Simulation summary

Calculations on B2 Mg3 N4 (P2_1/c) with r2SCAN yield a calculated density of 2.73 g cm⁻³, an energy above the lowest-energy combination of other phases of 27 meV/atom and a cohesive energy of the solid of 5.17 eV/atom.
Calculations on Ag4 Br1 Cl1 F2 (Pmmn) with r2SCAN shifted to the HSE06 gap yield a n (E ∥ a, λ = 589 nm) of 2.13, a refractive index n along [010] at λ = 589 nm of 2.05 and a n (E ∥ c, λ = 589 nm) of 2.17.